Calculated properties

Q: What does r2SCAN+U give for monoclinic CrLi4O6Sn (C2)?
A: The ΘCW is 12 K.

Q: What does r2SCAN+U give for tetragonal O6Ti2V (P42/mnm)?
A: The ΘCW is -7.0 K.